Simulation summary

Within r2SCAN, Sr$_{3}$GeO$_{5}$ [I4/mcm] is found to have a mean electron mass of 0.42 electron masses.
A F atom occupying an O lattice site adjacent to a Mg vacancy defect in rock salt MgO was studied in HSE06, where its transition level above valence band (+2/+1) equals 0.01 eV, its transition level below conduction band (+2/+1) equals 6.53 eV, its transition level above valence band (+1/0) equals 0.30 eV, its transition level below conduction band (+1/0) equals 6.25 eV, its transition level above valence band (0/-1) equals 0.75 eV and its transition level below conduction band (0/-1) equals 5.79 eV.
Within r2SCAN, LaWF6 [Fm-3m] (remark: without LO-TO splitting) is found to have a top optical phonon of 552 cm⁻¹.
NiZr$_{2}$Sb$_{2}$ [P6$_{3}$/mmc] was studied in r2SCAN, where its volume equals 20.8 Å³ per atom.
Within r2SCAN, Sm3GaO6 [Cmc21] is found to have a bulk modulus of 145 GPa.
RbTl3F6 [P21/c] was studied in r2SCAN, where its nearest neighbours (Tl–F) equals 2.17 Å and its nearest neighbours (Rb–F) equals 2.75 Å.
Within MACE-MPA-0 (machine-learned potential), Zn$_{7}$Rh [Fm-3m] is found to have a shear modulus (Hill average) of 34.03 GPa, a Young's modulus (Hill average) of 91.14 GPa, an elastic constant C11 of 124.5 GPa, an elastic constant C12 of 79.34 GPa, an elastic constant C44 of 44.80 GPa and a Poisson's ratio (Hill average) of 0.339.
Within r2SCAN, the Sc(2p) photoemission peak of GaScMgS$_{4}$ [Pnma] (reference: scandium, in space group 194) is found to have a binding energy from the valence band top of 399.50 eV, a binding energy shift of 1.20 eV, an initial state part of the shift of -0.32 eV and a screening part of the shift of 1.52 eV.
A N atom occupying an O lattice site in TiIn$_{2}$O$_{5}$ [Pnma] (site 4c at 0.44 0.25 0.68, in the growth that favours it most) was studied in r2SCAN with HSE06 band edges, where its formation energy with Fermi level at valence band top (charge +3) equals -1.28 eV, its formation energy with Fermi level at valence band top (charge +1) equals 1.78 eV, its formation energy with Fermi level at valence band top (charge 0) equals 3.01 eV and its formation energy with Fermi level at valence band top (charge -1) equals 4.59 eV.
C$_{10}$H$_{16}$Cl$_{4}$Se [C2/c] was studied in r2SCAN+rVV10, where its hole mass (along c) equals 1.7 m_e, its hole mass (along b) equals 2.3 m_e and its hole mass (normal to the bc plane) equals 19 m_e.
Within PBEsol, Sr$_{2}$SiO$_{4}$ [Fddd] is found to have a shear modulus (Hill average) of 30.78 GPa, a Young's modulus (Hill average) of 82.99 GPa, a highest zone-centre vibration of the computed cell of 881.3 cm⁻¹, a Poisson's ratio (Hill average) of 0.348, a longitudinal speed of sound in a polycrystal of 5.570 km/s and a transverse speed of sound in a polycrystal of 2.690 km/s.
AuPtFe$_{2}$ [Pmmm] was studied in r2SCAN, where its sizes of spin moments (with spin-orbit coupling, Fe) equals 3.21 μB, its sizes of spin moments (with spin-orbit coupling, Pt) equals 0.39 μB and its net spin moment (with spin-orbit coupling) equals 6.68 μB per formula unit.
Within r2SCAN+rVV10, CuSr$_{2}$O$_{2}$Br$_{2}$ [I4/mmm] (at 600 K) is found to have a cubic forces at classical thermal displacements percent of harmonic of 25, a four phonon percent of heat carrying phonons scattering of 13 and a tunnelling percent of conductivity of 9.
Within r2SCAN+rVV10, YBiTe3 [P21/m] (at 300 K) is found to have a cubic forces at classical thermal displacements percent of harmonic of 21, a four phonon percent of heat carrying phonons scattering of 7 and a tunnelling percent of conductivity of 6.
Within r2SCAN, Na$_{3}$CaB$_{2}$O$_{6}$ [P-3m1] is found to have a magnetisation of 0.076 T and a spin polarisation at Fermi level of -100 %.
A Zn atom occupying a Ga lattice site adjacent to a Zn atom occupying a Ga lattice site in zinc blende GaAs [F-43m] was studied in HSE06, where its transition level above valence band (-1/-2) equals 0.24 eV and its transition level below conduction band (-1/-2) equals 1.11 eV.
A Mg atom occupying a Ga lattice site adjacent to an O vacancy defect in beta-Ga$_{2}$O$_{3}$ was studied in HSE06, where its binding energy (positive if they attract) (Fermi level at the host's own trapped hole's level) equals 0.08 eV, its binding energy (positive if they attract) (Fermi level at mid-gap) equals 0.79 eV, its binding energy (positive if they attract) (Fermi level at the conduction band's bottom) equals 0.27 eV and its binding energy (positive if they attract) (between neutral defects) equals 2.06 eV.
A Si-for-Al substitution (4-fold site) in Ba4CaInAl5 [P-6m2] (1 in 20) was studied in HSE06, where its substitution energy equals -0.12 eV.
Within r2SCAN+SOC, holes in α-LiAlO2 [R-3m] is found to have a Seebeck coefficient at 300 K (doping 1e+18 per cm³) of 726 μV/K, a Seebeck coefficient at 300 K (doping 1e+19 per cm³) of 528 μV/K, a Seebeck coefficient at 300 K (doping 1e+20 per cm³) of 329 μV/K and a Seebeck coefficient at 300 K (doping 1e+21 per cm³) of 136 μV/K.
TiVAs [P4/nmm] was studied in PBEsol, where its energy of formation equals -0.47 eV per atom.
SnMgRb$_{2}$Se$_{4}$ [I-4] was studied in LDA, where its energy of formation equals -0.96 eV per atom.
Within PBEsol, CoN [F-43m] (-4.5% uniaxial strain along [110]) is found to have a volume of 9.1 Å³ per atom.
Within r2SCAN, hcp Hf [P63/mmc] is found to have a mean linear thermal expansion (1000 K) of 6.7 ppm/K and a mean linear thermal expansion (1300 K) of 6.8 ppm/K.
Within r2SCAN, Si$_{0.92}$Sc$_{0.08}$O$_{1.71}$N$_{0.17}$ glass (remark: a learned potential made the glass) is found to have a formation energy of -2.763 eV/atom.
RaLa2ZnO5 [I4/mcm] was studied in r2SCAN shifted to the HSE06 gap, where its refractive index at 589 nm (across c) equals 2.09 and its refractive index at 589 nm (along c) equals 2.07.
RhAsSe [P2$_{1}$3] was studied in r2SCAN, where its energy above hull equals 10 meV/atom, its cohesive energy equals 4.28 eV/atom and its density equals 8.02 g/cm³. In the lab, RhAsSe (pyrite type, Pa-3) shows a density of 8.16 g/cm³ (298 K, X-ray density).
Within HISS, Co$_{2}$Ta [Fd-3m] (at 12 GPa) is found to have a net moment of 0.67 μB per atom.
Within r2SCAN+rVV10, CdAlSbS [Pca21] is found to have a density of 4.56 g/cm³, an energy above competing phases of 46 meV/atom and a cohesive energy of 3.28 eV/atom.
Within HSE06, a native Si interstitial in Ca$_{2}$SiS$_{4}$ [Pnma] is found to have a transition level above valence band (+4/+2) of 0.82 eV, a transition level below conduction band (+4/+2) of 3.43 eV, a transition level above valence band (+2/+1) of 2.03 eV, a transition level below conduction band (+2/+1) of 2.22 eV, a transition level above valence band (+1/0) of 2.04 eV and a transition level below conduction band (+1/0) of 2.21 eV.
Within r2SCAN+U, WMnMgO$_{6}$ [P4$_{2}$nm] is found to have an energy above hull of 61 meV/atom and a density of 6.42 g/cm³.
C$_{2}$H$_{3}$K$_{2}$O$_{5}$P [P2$_{1}$/c] (at 300 K) was studied in r2SCAN+rVV10, where its frequency below which heat is carried (50%) equals 39 cm-1 and its frequency below which heat is carried (90%) equals 137 cm-1.
A Nd atom occupying a Na lattice site in NaKTe [Pnma] was studied in r2SCAN+rVV10 with HSE06 band edges (remark: further charges may be stable), where its emission width at 300 K (hole capture at charge +1) equals 0.36 eV.